Computed values

Formula, Symmetry, Case, Functional, Lattice parameter a [Å], "⟨d_NN⟩ (dopant site, 8-fold coordination) [Å]", Volumetric strain based on volume per atom [%]
B2 TiRu, Pm-3m, "W substituting for Ti, 12.5% W", DFT (r2SCAN), 3.072, 2.667, 0.186